Calculations on carlfriesite (CaTe3O8) with DFT-r2SCAN yield a ΔH_f of -1.54 eV/atom.

Calculations on RbKBeI4 [P21/m] with r2SCAN+rVV10 yield an average electron effective mass of 0.41 m₀.

Calculations on the (100) facet of Ba2Cu3O5 [Cmmm] (5.9 Å film) with optPBE-vdW yield a density of states N(E) averaged over approximately E_F ± 0.2 eV of 0.334 states/eV per atom.

With DFT-r2SCAN, we obtain for AgAuZn3 [Cmcm] an Ag 4d projected DOS at the Fermi level (states/eV per Ag atom) of 0.034, an Au 5d projected DOS at the Fermi level (states/eV per Au atom) of 0.049 and a Zn 3d projected DOS at the Fermi level (states/eV per Zn atom) of 0.006.

With r2SCAN with HSE06 band edges, we obtain for P on Se's site in GeIrSe [P21] (site 2a at 0.34 0.26 0.94, in the growth that favours it most) a formation energy at the VBM for charge state 0 of 1.50 eV and a formation energy at the VBM for charge state -1 of 1.52 eV.

With DFT-r2SCAN, we obtain for the (001) surface of Hf7V9Si8 [P4mm] a surface energy σ of 2.39 J/m2.

Calculations on Sr2Al7Sn [P-4m2] with DFT-r2SCAN yield a 450 nm reflectance of 67 %, a 550 nm reflectance of 62 %, a 633 nm reflectance of 61 % and a 650 nm reflectance of 61 %.

Calculations on UCo3B2 [P6/mmm] with DFT-r2SCAN yield a D(E_F) with spin-orbit interaction of 0.65 per eV per atom.

With DFT-r2SCAN, we obtain for BiCm3Sn4O14 [R-3m] a ΔH_f of -2.44 eV/atom.

With DFT-r2SCAN, we obtain for Mg7B [P-3m1] a mass density of 1.88 g/cc, a formation energy with respect to competing phases of 7 meV per atom, an atomization energy per atom of 2.30 eV/atom and a DOS(E_F) of 0.31 per eV per atom.

Calculations on n-type carriers in BaSrMgP2 [Cmc21] with r2SCAN+SOC yield a (PF/τ)_max (300 K) of 4.1 ×10¹⁰ W/(m K² s), a (PF/τ)_max (600 K) of 14 ×10¹⁰ W/(m K² s) and a (PF/τ)_max (900 K) of 29 ×10¹⁰ W/(m K² s).

With r2SCAN with HSE06 band edges, we obtain for germanium on the mercury site in Ag2HgGeS4 [I-42m] (remark: further charges may be stable) a trap level E_t − E_v (0/2+) of 0.58 eV and a trap depth E_c − E_t (0/2+) of 0.64 eV.